First-principles data

We ran HSE06 on LiAgGeO3 (P212121, #19) (remark: doubtful: the cell and its end members may not have kept one structure) and found that its energy of mixing ΔE_mix (reference states: Ag2GeO3 and Li2GeO3, both in space group P212121) is -13.78 meV per atom.